Computed values

crystal; symmetry; functional; ρλ figure of merit along the worst transport axis [×10⁻¹⁶ Ω m²]
YMo₆Se₄S₄; No. 1; DFT (r2SCAN); 105
Mn4Se2S3; C2/m; DFT (r2SCAN); 51.6